Computed values

InGa3Sb4 [P-4m2] by DFT (LDA) => cell volume 232.4 Å³, number of formula units Z 1, volume per atom 29.04 Å³